DFT results

Crystal; Space group; Method; Remark; Result
orthorhombic indium gold oxide InAuO; #67; PET-MAD-S 1.6 (machine-learned potential); -; "cell volume (12 atoms) 241.9 Å³; volume per atom 20.16 Å³"
hexagonal sodium niobate; #194; r2SCAN meta-GGA; -; "unit cell volume 273.8 Å³; number of formula units Z 4; volume per atom 13.69 Å³"
tetragonal rubidium iron bromide RbFeBr4; #123; SevenNet-l3i5 (machine-learned potential); -; "volume of the conventional unit cell 203.3 Å³; number of formula units Z 1; volume per atom 33.88 Å³"
Ta2O5; C2/m; rVV10; doubtful; "volume of the conventional unit cell (14 atoms) 199.7 Å³; volume per atom 14.26 Å³"